Crystal, Symmetry, System, Method, Result
triclinic PtWCl6, P-1, -, r2SCAN+rVV10, ρ 5.08 g cm⁻³; decomposition energy (negative if stable) 101 meV atom⁻¹; E_coh 3.68 eV per atom
HfZr2Ti2N5, Immm, -, PBEsol+DMFT, largest lasting magnetic moment of any d shell in the paramagnetic regime 0.143 Bohr magnetons; maximum short-time (τ = 0) d-shell moment 1.445 Bohr magnetons; quasiparticle mass renormalization 1.163
hexagonal Nb3GaC2, P63/mmc, -, r²SCAN, "r2SCAN pairing gap variation over the Fermi surface, with spin-orbit correction if any 41 %; intrinsic London penetration depth from r²SCAN, with any correction for spin-orbit coupling 96 nm; ξ0 (clean limit, r2SCAN + any SOC correction) 99 nm; λep⟨(ħω)²⟩ in r²SCAN, including any correction for spin–orbit coupling 1185 meV²; Allen–Dynes logarithmic average frequency 32.0 meV"
monoclinic YAgAl, C2/m, -, r²SCAN, per-atom electron population of the occupied Y(4d) states 2.1; Y 4d-band center vs. EF (occupied states) -2.00 eV; per-atom electron population of the occupied Ag(4d) states 9.7; Ag 4d-band center vs. EF (occupied states) -5.34 eV; per-atom electron population of the occupied Al(3p) states 2.6; Al 3p-band center vs. EF (occupied states) -2.28 eV
orthorhombic BaSrSi, Pnma, -, r²SCAN, rms displacement of Ba along the a axis at 298 K 0.156 Å; r.m.s. amplitude of vibration of barium parallel to the b axis at 298 K 0.121 Å; square root of the c-axis mean-square displacement (MSD) of Ba at 298 K 0.121 Å; rms displacement of Sr along the a axis at 298 K 0.133 Å; r.m.s. amplitude of vibration of strontium parallel to the b axis at 298 K 0.164 Å; square root of the c-axis mean-square displacement (MSD) of Sr at 298 K 0.144 Å
Ni3In2Se2 shandite, -, -, r²SCAN, ρ(300 K) 37.0 uOhm cm
triclinic C6H10N3O6PZn, P-1, -, r2SCAN+rVV10, valence-band separation Ev1 − Ev2 0.03 eV
Ba3SiS5, Pnma, -, r2SCAN+rVV10, "single-axis rms displacement u_rms (Ba, 0 K) 0.041 Å; single-axis rms displacement u_rms (Si, 0 K) 0.047 Å; single-axis rms displacement u_rms (S, 0 K) 0.057 Å"
rhombohedral AcRh(BO3)2, R-3, -, r²SCAN, ΔE_hull 50 meV atom⁻¹; E_coh 6.35 eV per atom; ρ 6.29 g cm⁻³; formation energy per atom including spin-orbit coupling -2.515 eV per atom
HfTi3N2, P-3m1, -, r²SCAN, D(EF) with spin-orbit interaction 0.90 per eV per atom; spin-orbit-corrected cohesive energy E_coh 6.32 eV per atom
C40H26K2O8, C2/c, -, r2SCAN+rVV10, average Bader volume per K atom 20.0 Å3; average Bader volume per H atom 5.2 Å3; average Bader volume per C atom 9.8 Å3; average Bader volume per O atom 17.1 Å3
M-type LuTaO4, C2/c, -, r2SCAN shifted to the HSE06 gap, real part of the refractive index for E ∥ b at 589 nm 2.07; index of refraction at 53° to the a-axis for a wavelength of 589 nm 2.07; n(589 nm) at 12° from c 2.17
rhombohedral LiZr2(AsO4)3(01-12) surface, R-3c, terminated by a half-occupied layer of Li over O, r²SCAN, specific surface energy 0.63 J/m2
cubic Rb2ZrBr6, Fm-3m, -, HSE06+BSE, binding energy E_bind of the lowest momentum-direct exciton 1.642 eV; lowest optically allowed excitonic transition energy 2.753 eV
Sc2Rh3Al, P4/mmm, -, r²SCAN, Al quadrupolar coupling constant CQ (absolute value) 3.23 MHz; frequency of the uppermost Al NQR line 0.969 MHz
ScMn2Ga5, I4/mmm, "(001) surface, ending in ScGa over 2 Ga", r²SCAN, electron work function 3.49 eV